Simulation summary

With rVV10, we obtain for GeSb$_{2}$S$_{4}$ (space group R3m) a cell volume (hexagonal axes, 21 atoms) of 509.7 Å³.
Calculations on Cs$_{7}$Rb$_{3}$Se$_{5}$ (space group I$\bar{4}$m2) with PBE yield a cell volume (30 atoms) of 1481 Å³.
Calculations on MnVB$_{6}$ (space group Cm) with r2SCAN yield a cell volume (Z = 2) of 120.4 Å³ and a volume per atom of 7.525 Å³.
With r2SCAN+U, we obtain for FeTiSiO$_{5}$ (space group Cc) a cell volume (32 atoms) of 366.4 Å³.
With HSEsol, we obtain for AuAg$_{4}$Sn (space group C2/m) a cell volume of 212.7 Å³, a number of atoms in the cell of 12 and a volume per atom of 17.72 Å³.
Calculations on ZnP$_{2}$ (space group I4$_{1}$22) with PBEsol yield a cell volume (Z = 4) of 216.2 Å³.
Calculations on Ti$_{8}$Mo$_{3}$Rh$_{5}$ (space group Pm$\bar{3}$m) with r2SCAN yield a cell volume (Z = 1) of 238.7 Å³ and a volume per atom of 14.92 Å³.
Calculations on SC16 GaAs with GFN1-xTB (tight binding) yield a cell volume of 353.7 Å³ and a number of atoms in the cell of 16.